1. Ni8LaP5 in Pmmn, No. 59: r²SCAN energy above the convex hull 33 meV atom⁻¹, cohesive energy (E_coh) 4.85 eV atom⁻¹, density of states at the Fermi energy 0.55 per eV per atom, γ_bare 18.1 mJ/(mol K²), density 7.19 g/cm³
2. Cu3PtLa2As4 in P-4m2, No. 115: r²SCAN energy above the convex hull 108 meV atom⁻¹, cohesive energy (E_coh) 4.48 eV atom⁻¹, density of states at the Fermi energy 0.29 per eV per atom, γ_bare 6.9 mJ/(mol K²), density 8.54 g/cm³, energy of formation including the spin-orbit interaction -0.799 eV atom⁻¹
3. Y3O2F5 in Pnma, No. 62: r²SCAN isochoric molar heat capacity at 50 K 30 J/(mol K), isochoric molar heat capacity at 100 K 93 J/(mol K), isochoric molar heat capacity at 200 K 175 J/(mol K), isochoric molar heat capacity at 298 K 209 J/(mol K), isochoric molar heat capacity at 600 K 238 J/(mol K), isochoric molar heat capacity at 1000 K 245 J/(mol K)
4. VMg2O3 in P-3m1, No. 164: r2SCAN+U vibrational contribution to the entropy at 50 K 1.2 J/(mol K), vibrational contribution to the entropy at 100 K 10.2 J/(mol K), vibrational contribution to the entropy at 200 K 47.4 J/(mol K), vibrational contribution to the entropy at 298 K 87.0 J/(mol K), vibrational contribution to the entropy at 600 K 176.4 J/(mol K), vibrational contribution to the entropy at 1000 K 249.0 J/(mol K)
5. Pd8Sn2P in C2/m: r²SCAN energy above the convex hull 39 meV atom⁻¹, cohesive energy (E_coh) 4.38 eV atom⁻¹, density of states at the Fermi energy 0.33 per eV per atom, γ_bare 8.5 mJ/(mol K²), density 10.6 g/cm³, energy of formation including the spin-orbit interaction -0.489 eV atom⁻¹
6. CdDy2Te4 in Fd-3m, No. 227: r2SCAN+rVV10 isochoric molar heat capacity at 50 K 95.9 J/(mol K), isochoric molar heat capacity at 100 K 145.6 J/(mol K), isochoric molar heat capacity at 200 K 166.6 J/(mol K), isochoric molar heat capacity at 298 K 170.8 J/(mol K), isochoric molar heat capacity at 600 K 173.6 J/(mol K), isochoric molar heat capacity at 1000 K 174.3 J/(mol K)
7. perovskite AlTi3N: r²SCAN energy above the convex hull 55 meV atom⁻¹, cohesive energy (E_coh) 5.52 eV atom⁻¹, density of states at the Fermi energy 0.78 per eV per atom, γ_bare 9.15 mJ/(mol K²), density 4.41 g/cm³
8. ZnAu3Sc2 in P-3m1, No. 164: r²SCAN energy above the convex hull 64 meV atom⁻¹, cohesive energy (E_coh) 4.01 eV atom⁻¹, density of states at the Fermi energy 0.48 per eV per atom, γ_bare 6.84 mJ/(mol K²), density 11.4 g/cm³, energy of formation including the spin-orbit interaction -0.729 eV atom⁻¹
9. IrRh2S6 in C2/m, No. 12: r²SCAN energy above the convex hull 43 meV atom⁻¹, cohesive energy (E_coh) 4.48 eV atom⁻¹, density of states at the Fermi energy 0.25 per eV per atom, γ_bare 5.31 mJ/(mol K²), density 6.66 g/cm³, energy of formation including the spin-orbit interaction -0.508 eV atom⁻¹
10. zinc oxide (ZnO) in P3m1, No. 156: r²SCAN isochoric molar heat capacity at 50 K 8.0 J/(mol K), isochoric molar heat capacity at 100 K 18.2 J/(mol K), isochoric molar heat capacity at 200 K 32.2 J/(mol K), isochoric molar heat capacity at 298 K 39.8 J/(mol K), isochoric molar heat capacity at 600 K 47.0 J/(mol K), isochoric molar heat capacity at 1000 K 48.8 J/(mol K) [measured: ZnO (wurtzite, P63mc): heat capacity = 40.2 J/(mol K) (298 K)]
11. CoMoP in Pnma, No. 62, (100) surface plane, film 5.7 angstroms in thickness: PBEsol+DMFT Sommerfeld constant 7.923 mJ/(mol K²)
12. Zn3Sc2Ge3 in Pmmm, No. 47: r²SCAN energy above the convex hull 79 meV atom⁻¹, cohesive energy (E_coh) 3.41 eV atom⁻¹, density of states at the Fermi energy 0.33 per eV per atom, γ_bare 6.32 mJ/(mol K²), density 6.28 g/cm³